According to HSE06, AgCuIn2S4 (I-42m, tetragonal) has a unit cell volume (16 atoms) of 368.4 Å³. At the PET-OMAD-S (machine-learned potential) level, Cu (Fm-3m) shows a unit cell volume of 45.27 Å³ and a number of atoms in the cell of 4.